Calculated properties

ZrS3 in Cmcm / r2SCAN+D3(BJ) / unit cell volume 338.9 Å³ / number of atoms in the cell 16 / volume per atom 21.18 Å³
pseudobrookite Sc2TiO5 / r²SCAN / unit cell volume 399.7 Å³ / number of formula units Z 4
CoPd3PtNi4 in No. 42 / PET-OMat-S (machine-learned potential) / unit cell volume (Z = 4) 468.7 Å³
Fe2Co2Pt in R3m / EAM (force field) / unit cell volume (hexagonal axes, Z = 3) 180.2 Å³